- PdPtSi [Amm2]: DFT (PBE) cell volume (Z = 6) 264.2 Å³
- Li2GaScO4 [I-4]: DFT (PBEsol) unit-cell volume 184.0 Å³, number of atoms in the cell 16
- CdHgSe₃Sn [P3m1]: DFT (PBEsol) cell volume (Z = 1) 186.4 Å³, volume per atom 31.07 Å³
- Ti4Rh2Pt2CuAg3Al4 [I-42m]: r2SCAN meta-GGA volume of the unit cell (32 atoms) 482.3 Å³
- Cu₃Hf₃In₂Mg₃Zn [Imm2]: PET-MAD-S 1.6 (machine-learned potential) volume of the unit cell 424.8 Å³, number of formula units Z 2, volume per atom 17.70 Å³
- Ca₆PbSn₂ [P3̄m1]: r2SCAN meta-GGA cell volume (9 atoms) 323.9 Å³
- Au₄Ge₂K [I4/mcm]: PET-OMAD-S (machine-learned potential) unit cell volume (28 atoms) 593.2 Å³
- CGe₂Si₃ [P3m1]: SCAN unit-cell volume 105.1 Å³, number of atoms in the cell 6
- RuCo2Ni3Al6 [P2/m]: r2SCAN meta-GGA unit-cell volume (12 atoms) 143.0 Å³
- CdZnGa4S8 [P-4]: r2SCAN+rVV10 volume of the unit cell 300.7 Å³, number of atoms in the cell 14
- NH₄Mo₃S₆·NH₃ [P1̄]: r2SCAN+rVV10 unit cell volume (Z = 2) 489.2 Å³
- CoMn₃Ti₂ [P6₃/mmc]: r2SCAN meta-GGA cell volume V (Z = 2) 171.0 Å³, volume per atom 14.25 Å³
- AlGaLu₂O₆ [Cm]: DFT (PBEsol) conventional cell volume (20 atoms) 240.8 Å³
- Cr2GaGe [Cmmm]: r2SCAN meta-GGA unit cell volume (Z = 40) 2622 Å³
- PbZr₂ [P6₃/mmc]: r2SCAN meta-GGA conventional cell volume 137.2 Å³, number of formula units Z 2
- InGa2P2As [Cm]: r2SCAN meta-GGA unit-cell volume 273.2 Å³, number of atoms in the cell 12
- CoCuIn2 [Imm2]: DFT (PBEsol) conventional cell volume (8 atoms) 133.2 Å³
- KTaSe2 [P63/mmc]: r2SCAN+rVV10 volume of the conventional unit cell (8 atoms) 178.0 Å³
- LaMg3Mn2O8 [Amm2]: r2SCAN meta-GGA unit cell volume (Z = 2) 315.6 Å³
- AgPt₂Zn [P4/mmm]: DFT (PBEsol) volume of the unit cell (4 atoms) 59.74 Å³
- KCl·H₂O [Pmma]: r2SCAN+rVV10 unit cell volume 181.1 Å³, number of atoms in the cell 10
- Ca₁₂Ni₂Sn₃ [I4/mmm]: r2SCAN meta-GGA volume of the conventional unit cell 1030 Å³, number of atoms in the cell 34, volume per atom 30.28 Å³
- Cr2Pt9Ag [P4/mmm]: r2SCAN meta-GGA unit cell volume (12 atoms) 181.4 Å³
- AgAl₃ [Pm3̄m]: PET-MAD-S 1.6 (machine-learned potential) unit cell volume (Z = 1) 64.37 Å³